Calculated properties

r2SCAN+rVV10 shifted to the HSE06 gap run on C12H16Cl2MnN2O3 [P-1, no. 2] finished: n∞ = 1.67, high-frequency dielectric constant ε∞ = 2.78, refractive index at a wavelength of 589 nm = 1.69, double refraction at long wavelengths = 0.160, birefringence at 589 nm = 0.174, Abbe number = 36